DFT results

| crystal | space group | case | method | result |
|---|---|---|---|---|
| CoF2 | Pa-3 | temperature: 300 | r²SCAN | share of the heat-carrying phonons' scattering that is by four-phonon collisions at 300 K by the Boltzmann equation in r2SCAN 6.8 %; free path beyond which half of the heat is carried at 300 K by the Boltzmann equation in r2SCAN 11.7 nm |
| GaTaOBr<sub>4</sub> | C2 | - | r2SCAN+rVV10 | electron mass within layers 0.63 m_e; electron density of states mass 2.8 m_e; effective density of conduction states at 300 K 1.2e+20 per cm³; distance to the next conduction band 2.18 eV; hole mass 0.82 m_e; hole mass within layers 0.67 m_e |